(010) Co1 Si1 Zr1 surface (space group Pnma, #62), 7.6 Å thick layer by r2SCAN+rVV10 → density of electronic states g(E) within roughly 0.2 eV on either side of the Fermi level 0.782 states/eV per atom
RuCo3Al4 (space group P4/mmm) by LDA → density of electronic states g(E) within roughly 0.2 eV on either side of the Fermi level 0.387 states/eV per atom
In1 Pt2 Si2 (space group C2/m, #12) by r2SCAN → density of electronic states g(E) within roughly 0.2 eV on either side of the Fermi level 0.232 states/eV per atom
Al1 Nb8 (space group I4/mmm, #139) by r2SCAN+SOC → density of electronic states g(E) within roughly 0.2 eV on either side of the Fermi level 1.030 states/eV per atom
Ga1 Ti3 Zn2 (space group P4/mmm, #123) by AM05 → density of electronic states g(E) within roughly 0.2 eV on either side of the Fermi level 0.978 states/eV per atom
Co1 Cu1 Ni2 (space group P4/mmm, #123) by SCAN → density of electronic states g(E) within roughly 0.2 eV on either side of the Fermi level 0.702 states/eV per atom, Fermi velocity averaged over the Fermi surface 3.998 10⁵ m/s, electron spin polarization in an energy window around E_F -60.44 %, maximum site-projected spin moment 1.994 μB
In1 Sc2 Se1 (space group R-3m, #166) by HSE06 → density of electronic states g(E) within roughly 0.2 eV on either side of the Fermi level 0.428 states/eV per atom, Fermi velocity averaged over the Fermi surface 5.110 10⁵ m/s
Au1 Ni2 Sn4 (space group R-3m, #166), pressure: 2.5 GPa by LAK → density of electronic states g(E) within roughly 0.2 eV on either side of the Fermi level 0.299 states/eV per atom
NiPtCu8 (space group P4/m), +1.6% biaxial strain in the (001) plane, other dimensions held by r2SCAN (remark: doubtful) → density of electronic states g(E) within roughly 0.2 eV on either side of the Fermi level 0.436 states/eV per atom
Li8Ag (space group I4/mmm) by AM05 → density of electronic states g(E) within roughly 0.2 eV on either side of the Fermi level 0.453 states/eV per atom
O2 Pb1 V1 (space group R-3m, #166), under uniaxial strain of -2% in the [11-20] direction by HSE06 (remark: doubtful: the cells may be in different spin or electronic states, so their differences needn't come from the stated change) → density of electronic states g(E) within roughly 0.2 eV on either side of the Fermi level 0.098 states/eV per atom, electron spin polarization in an energy window around E_F 21.45 %, E_strained − E_unstrained -10.67 meV atom⁻¹, uniaxial stress (tension positive) 0.939 GPa
Sc5PSe4 (space group I4/m), at 8 GPa by SG4 → density of electronic states g(E) within roughly 0.2 eV on either side of the Fermi level 0.458 states/eV per atom